- GeNbTe$_6$ [C2/m, no. 12]: r2SCAN+rVV10 magnetic moment per atom 0.00 μB per atom